Compound & Space group & System & Functional & Result & experimental value \\
\hline
4H-germanium & P6$_{3}$/mmc, no. 194 & applied [11-20]–[1-100] shear of +4.5% & TPSS & extinction coefficient at 589 nm 2.010; real refractive index (193 nm) 0.793; extinction coefficient at 193 nm 2.559 & unstrained Ge (amorphous): refractive index 4 (long-wavelength limit) \\
HgCr$_{2}$O$_{4}$ (mercury chromite) & Fd-3m, no. 227 & - & r2SCAN & ΔH$_{f}$ -1.84 eV per atom & - \\